- BaAuZn2Al (I4mm): r²SCAN convex hull distance ΔE_hull 97 meV per atom, E_coh 2.79 eV atom⁻¹, N(E_F) 0.58 per eV per atom, bare linear specific-heat coefficient γ_b 6.85 mJ/(mol K²), ρ 7.24 g cm⁻³, formation energy per atom including spin-orbit coupling -0.402 eV atom⁻¹
- orthorhombic CeMnSi2 (Cmcm, #63): r²SCAN convex hull distance ΔE_hull 0.0 meV per atom, E_coh 4.79 eV atom⁻¹, N(E_F) 0.70 per eV per atom, bare linear specific-heat coefficient γ_b 6.60 mJ/(mol K²), ρ 5.59 g cm⁻³